First-principles data

Calculations on tetragonal Ta$_{5}$Nb$_{4}$Ir (P4/mmm, tetragonal) with r²SCAN yield a cell volume per atom of 17.6 Å3/atom.

With r²SCAN+rVV10, we obtain for monoclinic K$_{3}$O (C2/m, monoclinic) a heat of formation of -0.89 eV per atom.

With r²SCAN, we obtain for trigonal ScZr$_{3}$Sn$_{2}$C$_{2}$ (P3m1, trigonal) a N_3d(E$_{F}$) of Sc in states/(eV·Sc atom) of 0.38, a N_4d(E$_{F}$) of Zr in states/(eV·Zr atom) of 0.58, a N_5s(E$_{F}$) of Sn in states/(eV·Sn atom) of 0.021, a N_5p(E$_{F}$) of Sn in states/(eV·Sn atom) of 0.22 and a N_2p(E$_{F}$) of C in states/(eV·C atom) of 0.061.

With r²SCAN, we obtain for rhombohedral MgCd$_{3}$HgSe$_{5}$ (R3m, rhombohedral) an electron effective mass m* of 0.08 m_0.

With LDA, we obtain for a two-dimensional (2D) nanosheet of tungsten disulfide (WS$_{2}$) (+1% biaxial strain in its plane) an ionisation energy of 5.98 eV.

With r²SCAN, we obtain for rhombohedral Ti$_{5}$N$_{3}$H$_{2}$ (R$\bar{3}$m, rhombohedral) a cell volume per atom of 9.4 Å3/atom.

Calculations on monoclinic Rb$_{4}$Zr$_{6}$CCl$_{18}$ (C2/m, monoclinic) with r²SCAN+rVV10 yield an electron effective mass m$_{n}$* (density of states) of 9.2 m_0, an effective conduction band density of states (300 K) of 7e+20 cm^-3, an energy distance from the lowest conduction band to the next of 0.86 eV, a hole effective mass of 17 m_0, a density of states effective mass of holes of 11 m_0 and a valence-band effective DOS at 300 K of 9.7e+20 cm^-3.

With r²SCAN, we obtain for tetragonal YSc$_{2}$AuO (P4/mmm, tetragonal) a shortest Sc–O distance of 2.19 Å, a shortest Y–O distance of 2.33 Å and a shortest Y–Au distance of 3.10 Å.